Simulation summary

At the r²SCAN+rVV10, harmonic, at constant volume level, HgAs₂S₄ (space group #5) (remark: relaxed again to a volume 9% smaller than its try's) shows a constant-volume heat capacity at 298 K (r2SCAN, harmonic approximation) of 159.6 J/(mol K).